Simulation summary

* PdPtB (space group P2/m): r2SCAN meta-GGA asymmetry parameter of the electric field gradient at Pd 1, magnitude of the Pd quadrupole coupling constant 91.5 MHz, highest-frequency Pd NQR line 24.2 MHz
* WO2Cl2 (space group Pmc21): r²SCAN and r²SCAN+rVV10 (remark: signs depend on the cell's orientation) ionic contribution to the Pockels coefficient r33 24.2 pm/V, ionic contribution to the Pockels coefficient r13 3.23 pm/V, ionic contribution to the Pockels coefficient r51 0.39 pm/V, ionic contribution to the Pockels coefficient r42 0.47 pm/V, ionic contribution to the Pockels coefficient r23 -0.04 pm/V
* 4H-SiC (space group P6₃mc), H incorporated on the C sublattice (H_C), site at 0 0 0.19, multiplicity 2, Wyckoff letter a: r²SCAN with HSE06 band edges (remark: further charges may be stable) unpaired electron count at charge +3 0.00, unpaired electron count at charge +1 0.00, unpaired electron count at charge 0 1, unpaired electron count at charge -1 0.00
* Ga₂Zn₉Mg₃ (space group Immm): r2SCAN meta-GGA elastic constant C11 125 GPa, elastic constant C12 50.0 GPa, elastic constant C13 43.9 GPa, elastic constant C22 109 GPa, elastic constant C23 57.4 GPa, elastic constant C33 98.7 GPa